Within r2SCAN, rhombohedral Na3Al2F9 (space group R-3m) is found to have a total spin moment per formula unit of 0.00 μB.